DFT results

[HSE06] SrCO₃ (strontium carbonate) (R3m): calculated energy gap = 6.27 eV